First-principles data

manganese selenogallate (P-42m) / r2SCAN + spin-orbit coupling / magnetic anisotropy constant: -0.11 MJ/m³ / magnetic anisotropy energy: -0.11 meV per magnetic atom
Pt3Ru4 (I4/mmm), neutral Pt on the Ru site (site 2 of 2), 35 atoms/cell / HSE06 / density of states within about 0.4 eV of the Fermi level: 0.683 states/eV per atom